DFT results

With PBE, we obtain for W3Mo (space group Pm-3m) a cell volume V of 65.27 Å³ and a number of atoms in the cell of 4. Calculations on PbFCl-type lanthanum oxychloride with PET-OMAD-S (machine-learned potential) yield a cell volume V of 118.0 Å³ and a number of formula units Z of 2. Calculations on 4H-BaRuO3 (space group P63/mmc) with r2SCAN yield a cell volume V of 273.0 Å³ and a number of formula units Z of 4. Calculations on orthorhombic TiTaSi4 (space group Amm2) with MACE-MPA-0 (machine-learned potential) yield a cell volume V (12 atoms) of 173.6 Å³.